Simulation summary

PET-OMat-S (machine-learned potential) predicts that tetragonal Nb2TiCN2 in No. 139 has a softest optical mode frequency at q = 0 (negative if unstable) of 135.1 cm⁻¹.
r²SCAN predicts that trigonal Cd4Hg2SSe5 in No. 156 has a softest optical mode frequency at q = 0 (negative if unstable) of 17.37 cm⁻¹.
HSE06 predicts that NiAu2CuSn2 in Immm (at 8 GPa) has a softest optical mode frequency at q = 0 (negative if unstable) of 51.46 cm⁻¹.
r²SCAN predicts that hexagonal WH in No. 194 (biaxially strained by -3% in the (0001) plane) has a softest optical mode frequency at q = 0 (negative if unstable) of 149.3 cm⁻¹.
r²SCAN predicts that orthorhombic Cd3Se2Te in No. 44 has a softest optical mode frequency at q = 0 (negative if unstable) of 37.86 cm⁻¹.
HSE06 predicts that ZrTiTa2Si2 in P4mm has a softest optical mode frequency at q = 0 (negative if unstable) of 131.9 cm⁻¹.
MACE-MPA-0+D3(BJ) (machine-learned potential) predicts that MgCd3O4 in P-43m (+0.75% uniaxial strain along [110]) has a softest optical mode frequency at q = 0 (negative if unstable) of 72.12 cm⁻¹.
r2SCAN+D3(BJ) predicts that GeSnS2Se2 in Cm has a softest optical mode frequency at q = 0 (negative if unstable) of 79.50 cm⁻¹.
HSEsol+SOC predicts that tetragonal BaIn2Ga2 in No. 139 has a softest optical mode frequency at q = 0 (negative if unstable) of 28.00 cm⁻¹.
PET-OMat-S (machine-learned potential) predicts that monoclinic Ga6TeSSe in No. 8 has a softest optical mode frequency at q = 0 (negative if unstable) of 27.07 cm⁻¹.
r²SCAN gives rhombohedral Ti2GaO in No. 160 a softest optical mode frequency at q = 0 (negative if unstable) of 123.2 cm⁻¹.
PBEsol gives orthorhombic MgCd2Te3 in No. 36 (-1.5% strain applied along the [001] axis) a softest optical mode frequency at q = 0 (negative if unstable) of 27.82 cm⁻¹.
PBEsol gives rhombohedral Nb3Mo3Pt2 in No. 155 a softest optical mode frequency at q = 0 (negative if unstable) of 77.53 cm⁻¹.
MACE-MPA-0 (machine-learned potential) predicts that orthorhombic WCu3Al4 in No. 65 has a softest optical mode frequency at q = 0 (negative if unstable) of 80.02 cm⁻¹.
BLYP predicts that tetragonal ordered LiMg0.5Zn0.5Bi in No. 115 has a softest optical mode frequency at q = 0 (negative if unstable) of 34.61 cm⁻¹.
r²SCAN predicts that AuCuGa2Te4 in I-42m has a softest optical mode frequency at q = 0 (negative if unstable) of 35.52 cm⁻¹.